## CuPuBr5 in C2/c
r2SCAN+rVV10 results
E_hull: 89 meV atom⁻¹
cohesive energy: 3.38 eV/atom
density ρ: 5.08 g/cm3
spin-orbit-corrected formation energy per atom: -1.201 eV/atom

## C₄H₁₂N₁₈O₄Zn in P2₁/c
r2SCAN+rVV10 results
E_hull: 217 meV atom⁻¹
cohesive energy: 4.29 eV/atom
density ρ: 2.10 g/cm3

## YAgSnTe3 in P21/m
r2SCAN+rVV10 results
E_hull: 48 meV atom⁻¹
cohesive energy: 3.85 eV/atom
density ρ: 6.45 g/cm3
spin-orbit-corrected formation energy per atom: -0.760 eV/atom

## K₂NpO₂Br₄ in C2/m
r2SCAN+rVV10 results
E_hull: 22 meV atom⁻¹
cohesive energy: 4.16 eV/atom
density ρ: 4.42 g/cm3
spin-orbit-corrected formation energy per atom: -2.121 eV/atom

## BaLuF5 in C2/c
r2SCAN results
E_hull: 0.0 meV atom⁻¹
cohesive energy: 5.88 eV/atom
density ρ: 6.64 g/cm3

## AlH3 in R-3c
r2SCAN results
E_hull: 0.0 meV atom⁻¹
cohesive energy: 2.72 eV/atom
density ρ: 1.49 g/cm3
experiment: cohesive energy 2.67 eV per atom, density 1.48 g/cm³

## Sr₂SnSe₅ (strontium tin selenide) in P2₁2₁2
r2SCAN+rVV10 results
E_hull: 0.0 meV atom⁻¹
cohesive energy: 4.00 eV/atom
density ρ: 5.30 g/cm3
spin-orbit-corrected formation energy per atom: -1.392 eV/atom
experiment: density 5.34 g/cm³ (orthorhombic, 200 K, X-ray density)

## CsRbNbF6 in P-31c
r2SCAN results
E_hull: 41 meV atom⁻¹
cohesive energy: 4.69 eV/atom
density ρ: 3.72 g/cm3

## Ra₂ScPaO₆ (radium scandium protactinium oxide) in Fm3̄m
r2SCAN results
E_hull: 0.0 meV atom⁻¹
cohesive energy: 6.63 eV/atom
density ρ: 8.49 g/cm3
spin-orbit-corrected formation energy per atom: -3.599 eV/atom

## C₁₂H₂₂Cl₂MgN₁₀O₆ in P1̄
r2SCAN+rVV10 results
E_hull: 200 meV atom⁻¹
cohesive energy: 4.48 eV/atom
density ρ: 1.58 g/cm3

## TiSiTe₃ in R3̄
r2SCAN+rVV10 results
E_hull: 31 meV atom⁻¹
cohesive energy: 3.95 eV/atom
density ρ: 5.32 g/cm3
spin-orbit-corrected formation energy per atom: -0.491 eV/atom

## Ba₄PCl₅ in Immm
r2SCAN+rVV10 results
E_hull: 53 meV atom⁻¹
cohesive energy: 4.47 eV/atom
density ρ: 3.57 g/cm3

## C₁₂H₂₀ClN₅ in P1̄
r2SCAN+rVV10 results
E_hull: 157 meV atom⁻¹
cohesive energy: 4.47 eV/atom
density ρ: 1.39 g/cm3

## UH₂Br₂ in C2/m
r2SCAN+rVV10 results
E_hull: 43 meV atom⁻¹
cohesive energy: 3.78 eV/atom
density ρ: 7.40 g/cm3
spin-orbit-corrected formation energy per atom: -1.052 eV/atom

## Hf-Ir-Zn-Al compound HfIrZnAl in F4̄3m
r2SCAN results
E_hull: 76 meV atom⁻¹
cohesive energy: 5.35 eV/atom
density ρ: 12.29 g/cm3
spin-orbit-corrected formation energy per atom: -0.710 eV/atom

## CoBO₃ in P1̄
r2SCAN+U results
E_hull: 114 meV atom⁻¹
density ρ: 3.30 g/cm3

## SrLuCuTe₃ (strontium lutetium copper telluride) in Cmcm
r2SCAN+rVV10 results
E_hull: 0.0 meV atom⁻¹
cohesive energy: 4.39 eV/atom
density ρ: 6.87 g/cm3
spin-orbit-corrected formation energy per atom: -1.348 eV/atom

## C₁₀H₇Br₂NO₃S in P1̄
r2SCAN+rVV10 results
E_hull: 297 meV atom⁻¹
cohesive energy: 4.90 eV/atom
density ρ: 2.15 g/cm3

## rutile-type SiO₂
r2SCAN results
E_hull: 143 meV atom⁻¹
cohesive energy: 6.33 eV/atom
density ρ: 4.27 g/cm3
experiment: cohesive energy 1809.7 kJ/mol (stishovite, 298 K, enthalpy of atomisation from thermochemical data), density 4.28 g/cm³ (stishovite, ambient conditions)

## Sr₃Sc₂Si₃O₁₂ in Ia3̄d
r2SCAN results
E_hull: 4 meV atom⁻¹
cohesive energy: 6.49 eV/atom
density ρ: 4.23 g/cm3

## BiFeO₃ (bismuth iron oxide) in R3m
r2SCAN+U results
E_hull: 23 meV atom⁻¹
density ρ: 7.99 g/cm3
spin-orbit-corrected formation energy per atom: -1.429 eV/atom
experiment: BiFeO3 (R3c): density 8.39 g/cm³ (polycrystal, X-ray)

## RhSnF₆ (rhodium tin fluoride) in P1̄
r2SCAN results
E_hull: 53 meV atom⁻¹
cohesive energy: 3.94 eV/atom
density ρ: 5.05 g/cm3
spin-orbit-corrected formation energy per atom: -2.189 eV/atom

## C₈H₈O₃S in P2₁/c
r2SCAN+rVV10 results
E_hull: 238 meV atom⁻¹
cohesive energy: 4.87 eV/atom
density ρ: 1.60 g/cm3

## Na₃Sr₃TcO₈ (sodium strontium technetium oxide) in R3̄m
r2SCAN results
E_hull: 81 meV atom⁻¹
cohesive energy: 4.69 eV/atom
density ρ: 3.98 g/cm3

## SrCu₂(TeO₃)₂Cl₂ in P2₁
r2SCAN results
E_hull: 0.0 meV atom⁻¹
cohesive energy: 4.01 eV/atom
density ρ: 4.88 g/cm3
spin-orbit-corrected formation energy per atom: -1.406 eV/atom

## TlYGeSe₃ in P2₁/m
r2SCAN+rVV10 results
E_hull: 36 meV atom⁻¹
cohesive energy: 4.26 eV/atom
density ρ: 5.80 g/cm3
spin-orbit-corrected formation energy per atom: -1.090 eV/atom

## TiGeO₃ in I4/m
r2SCAN+U+rVV10 results
E_hull: 195 meV atom⁻¹
density ρ: 4.09 g/cm3

## SrSbO2Te in Cmcm
r2SCAN results
E_hull: 86 meV atom⁻¹
cohesive energy: 4.22 eV/atom
density ρ: 5.37 g/cm3
spin-orbit-corrected formation energy per atom: -1.756 eV/atom

## NaH₂I in Pmmn
r2SCAN+rVV10 results
E_hull: 43 meV atom⁻¹
cohesive energy: 2.51 eV/atom
density ρ: 2.61 g/cm3
spin-orbit-corrected formation energy per atom: -0.688 eV/atom

## InAl₃P₄ (indium aluminum phosphide) in P4̄3m
r2SCAN results
E_hull: 12 meV atom⁻¹
cohesive energy: 3.98 eV/atom
density ρ: 3.05 g/cm3

## Ba₂NpCmO₆ in C2/m
r2SCAN+U results
E_hull: 0.0 meV atom⁻¹
density ρ: 8.37 g/cm3
net magnetisation: 9 μB per formula unit

## CuH₁₀As₄O₁₆ in P1̄
r2SCAN+rVV10 results
E_hull: 4 meV atom⁻¹
cohesive energy: 3.91 eV/atom
density ρ: 3.39 g/cm3